Formula, Symmetry, Functional, Surface ionization potential (IP) [eV]
AuPS4(110) slab, P-1, r²SCAN+rVV10, 6.04